DFT results

B₃PAsSb in Cm, monoclinic, +0.8% axial strain in the [100] direction by r²SCAN -> maximum first-shell bond length around antimony 2.289 Å, mean strain normal to the load axis -0.084 %